Calculated properties

compound, symmetry, method, result
NaCeS2, No. 166, DFT (r2SCAN), log moment slope with log volume 0.06; hydrostatic bulk modulus 40.5 GPa
HfPdPt6, No. 123, DFT (r2SCAN), wavelength (dip in reflectance) 630 nm; reflectance (dip in reflectance) 54 %
K2Ca2(CO3)3, R3, DFT (r2SCAN), electron mass (in the ab plane) 0.71 m_e; electron mass (along c) 0.78 m_e
EuMnSbF, P4/nmm, hybrid DFT (HSE06), theoretical least direct gap 1.36 eV